Computed values

- AgYNa2IBr5 (P1, no. 1): MACE-MPA-0 (machine-learned potential) volume of the unit cell (Z = 1) 349.7 Å³
- Ba4As2ClBr (P2/m, no. 10): r2SCAN cell volume V 303.6 Å³, number of atoms in the cell 8
- In2Cu2SeSTe2 (C2, no. 5): PET-MAD-S 1.6+D3(BJ) (machine-learned potential) conventional cell volume 414.1 Å³, number of formula units Z 2
- In2LiSr3 (P2/m, no. 10): HSE06 unit cell volume 208.7 Å³, number of atoms in the cell 6
- AlInK2 (I-4m2, no. 119): PET-MAD-S 1.6 (machine-learned potential) cell volume 238.0 Å³, number of formula units Z 2, volume per atom 29.75 Å³
- Co3Y2Ge (R-3m, no. 166): HSE06 unit cell volume (hexagonal axes, Z = 3) 276.7 Å³, volume per atom 15.37 Å³
- GeC3 (P-4m2, no. 115): PET-OMat-S (machine-learned potential) cell volume V (Z = 1) 34.90 Å³
- GaSbSSe2 (P3m1): r²SCAN+rVV10 volume of the unit cell (5 atoms) 117.4 Å³
- LaYCl6 (P21/m): r2SCAN unit-cell volume (Z = 2) 406.9 Å³, volume per atom 25.43 Å³
- Be2CaF6 (C2, no. 5): HSE06 volume of the unit cell (18 atoms) 237.6 Å³, volume per atom 13.20 Å³
- Al2PtNi (P4/mmm, no. 123): HSE06 volume of the unit cell 52.84 Å³, number of formula units Z 1
- NbTiCAs (P6_3mc, no. 186): HSE06 unit cell volume (Z = 2) 108.1 Å³
- AuV (P4/mmm, no. 123): PBEsol volume of the unit cell (Z = 1) 29.71 Å³
- AgNiCaSi2 (I-4m2, no. 119): HSE12s conventional cell volume (Z = 2) 171.5 Å³
- Pd12Cr3Mg (P4/mmm, no. 123): r2SCAN cell volume V 237.8 Å³, number of formula units Z 1
- GaCr2V3 (P-3m1, no. 164): PBEsol cell volume (Z = 1) 74.64 Å³